Computed values

- C₁₄H₉IN₄O₂ [P2₁]: r2SCAN+rVV10 CBM effective mass 16.00 m_0
- MnO₄RbSr [P2₁2₁2₁]: r2SCAN+U shortest Mn–O bond length 1.68 angstrom, shortest Sr–O bond length 2.56 angstrom, shortest Rb–O bond length 2.73 angstrom
- NbCu2 [P6/mmm], Hf substituting for Nb, 1 in 12: r2SCAN+rVV10 substitution energy E_sub -0.50 eV
- Ga₂InN₃ [Cmc2₁], Sn_In: r2SCAN with HSE06 band edges donor level (+/0) above Ev 2.15 eV, donor level (+/0) below Ec 0.02 eV
- CrF₆In₂Zn [I4/mmm]: r2SCAN+U energy above hull (E_hull) 99 meV atom⁻¹, volumetric mass density 5.20 g cm⁻³
- Li₈N₂Se [I4₁md], Va_N: HSE06 triple donor level (3+/2+) above Ev 0.49 eV, triple donor level (3+/2+) below Ec 2.52 eV, double donor level (2+/+) above Ev 1.10 eV, double donor level (2+/+) below Ec 1.90 eV, donor level (+/0) above Ev 2.93 eV, donor level (+/0) below Ec 0.07 eV
- Bi2SnS4 [Pnma]: r2SCAN+rVV10 11 component of the elastic stiffness tensor in Voigt notation 50.8 GPa, 12 component of the elastic stiffness tensor in Voigt notation 26.1 GPa, 13 component of the elastic stiffness tensor in Voigt notation 9.3 GPa, 22 component of the elastic stiffness tensor in Voigt notation 91.6 GPa, 23 component of the elastic stiffness tensor in Voigt notation 37.4 GPa, 33 component of the elastic stiffness tensor in Voigt notation 70.1 GPa
- CoFe₄Th [P6̄m2], (303̄1) slab: r2SCAN surface energy σ 2.04 J/m^2
- Au₃CrNi₄ [I4/mmm]: PET-OMat-S (machine-learned potential) mean atomic volume 13.6 Å^3/atom
- Al₃Au₅ [P4/mmm]: r2SCAN unscreened Drude plasma energy 6.69 eV, lowest of the three principal unscreened plasma energies 4.29 eV, lowest plasmon frequency 15.44 eV, localized surface plasmon resonance quality factor −ε1/ε2 at 633 nm 0.41, total solar absorptance of an opaque surface 30 %, daylight transmission at 10 nm thickness 22 %
- BaMg₂Sn₂ [P4/nmm]: r2SCAN+SOC (remark: The undoped crystal's own electrons and holes change the coefficient by 10 μV/K or more up to 10²¹ per cm³ at 300 K, up to 10²¹ at 600 K and up to 10²¹ at 900 K, and the second set's often at heavier doping and lower temperature too. Those values, of which some even have their sign reversed, hang on the overlap, and on giving electrons and holes the same relaxation time. r2SCAN can close a real gap. HSE06 gives these bands no gap) intrinsic a-axis conductivity normalised by the relaxation time τ at room temperature 260 ×10¹⁸ per Ω m s, intrinsic a-axis conductivity normalised by the relaxation time τ at 600 K 260 ×10¹⁸ per Ω m s, intrinsic a-axis conductivity normalised by the relaxation time τ at 900 K 260 ×10¹⁸ per Ω m s
- SnO₂ (100) (P4₂/mnm)/Ta₃N₅ (001) (Cmcm): r2SCAN+rVV10 interface separation energy 1.05 J/m^2, minimum atom–atom distance between film and substrate 2.06 angstrom, interface dipole potential 0.857 eV
- MnP-type zirconium monotelluride, neutral Va_Te, Te-rich conditions: r2SCAN ΔEf without atomic relaxation 4.18 eV, ΔM_tot 0.3 μB
- F₄H₈N₂OV [Pna2₁]: r2SCAN+U+rVV10 E(VB) − E(VB−1) in the spin channel of the valence-band maximum 0.00 eV, splitting between the highest spin-up and highest spin-down valence states 2.47 eV
- HgMg₂SeTe₂ [Cm]: MACE-MPA-0 (machine-learned potential) lowest zone-center optical phonon frequency (negative if imaginary) 36.27 cm⁻¹
- Sr4GeS5 [I4]: r2SCAN+rVV10 size of the Ge NMR quadrupolar coupling CQ 71.1 MHz, highest Ge NQR frequency 11.9 MHz
- scandium sesquiselenide [R3̄]: r2SCAN+D3(BJ) CBM effective mass 1.06 m_0
- BaCa₃Rh [P1]: r2SCAN resistivity–mean free path product along the worst axis 57.9 ×10⁻¹⁶ Ω m²
- PdRhTe₄ [P2/m]: r2SCAN+rVV10 Vzz(Pd) 2.91 ×10²¹ V/m², quadrupole asymmetry parameter for palladium 0.65, size of the Pd NMR quadrupolar coupling CQ 46.4 MHz, highest Pd NQR frequency 13.0 MHz, Vzz(Rh) 2.82 ×10²¹ V/m², quadrupole asymmetry parameter for rhodium 0.11
- beta-GeTa₃: r2SCAN Ta 5d contribution to N(EF) in states per eV per Ta atom 0.56, Ge 4s contribution to N(EF) in states per eV per Ge atom 0.007, Ge 4p contribution to N(EF) in states per eV per Ge atom 0.063
- half-Heusler GePtTi: r2SCAN B0 167 GPa
- GeSc₂Te₄ [C2/m]: the RPA on a reaction (on r2SCAN's orbitals, with some energies from r2SCAN+rVV10) (remark: with the correction of another form of a product) energy needed to release solid Te (RPA) -0.40 eV per Te atom
- FeGa₂Pt₉ [P4/mmm]: r2SCAN largest magnetic moment from the spin density integrated over an atomic sphere 3.64 μB
- GaLaNi₂ [Pmma]: r2SCAN ε2^inter(3 eV) 13, ε2^inter(5 eV) 7.1